Calculated properties

We ran r²SCAN+rVV10 on Mn6Sb2Se3 in R3m and found that its unit-cell volume (hexagonal axes, Z = 3) is 676.5 Å³.
When InGeSi in P-3m1 is calculated with DFT (r2SCAN), the volume of the unit cell is 1837 Å³ and the number of atoms in the cell is 78.
When CoPt3Ni2 in C2/m is calculated with DFT-PBEsol, the conventional cell volume (Z = 2) is 155.0 Å³.
When YAu2Zn3 in P6/mmm is calculated with DFT (r2SCAN), the unit cell volume is 107.3 Å³ and the number of atoms in the cell is 6.
We ran rev-vdW-DF2 on KCu2As2 in I4/mmm and found that its unit-cell volume is 189.3 Å³ and its number of formula units Z is 2.
When Pb2BiNbO6 in P4/mmm is calculated with DFT-PBEsol, the volume of the conventional unit cell (10 atoms) is 149.8 Å³.
We ran DFT (r2SCAN) on Si2BP in I-42d and found that its unit cell volume is 242.9 Å³ and its number of atoms in the cell is 16.
We ran r²SCAN+U on La4Ni3O12 in R-3 and found that its unit cell volume (hexagonal axes, 57 atoms) is 647.5 Å³ and its volume per atom is 11.36 Å³.
When Al4P3N in Amm2 is calculated with PET-OMAD-S (machine-learned potential), the unit-cell volume is 280.2 Å³ and the number of formula units Z is 2.
When FeZn2Al3 in R-3c is calculated with DFT-PBE, the unit cell volume (hexagonal axes, 36 atoms) is 510.8 Å³ and the volume per atom is 14.19 Å³.
We ran DFT-PBEsol on CdAg3 in P63/mmc and found that its volume of the unit cell (8 atoms) is 138.5 Å³ and its volume per atom is 17.32 Å³.
When Mo3N2 in R3m is calculated with DFT-PBE, the unit cell volume (hexagonal axes) is 169.8 Å³ and the number of atoms in the cell is 15.